Crystal; Symmetry; Theory; Result
Br6Rb2Ti; I4/m; LDA; "cell volume V 519.5 Å³; number of formula units Z 2"
AlGaN4Sc2; P4/mmm; GGA-PBE; cell volume V (8 atoms) 84.12 Å³
Ni2GeSi; Pmc21; GGA-PBE; "cell volume V 103.8 Å³; number of formula units Z 2"
AgBaO2; P4/mmm; HSE; cell volume V (Z = 1) 66.86 Å³
Co6OsSn6Y4; Im-3m; GGA-PBE; cell volume V (Z = 2) 632.1 Å³
Al2Mn2O7Sr; C2/c; PBE+U; cell volume V (Z = 4) 700.3 Å³
BCo2Ta; P21/c; r²SCAN; cell volume V (16 atoms) 170.9 Å³
Au5Pt; P4/mmm; PET-OMAD-S (machine-learned potential); "cell volume V 99.40 Å³; number of formula units Z 1"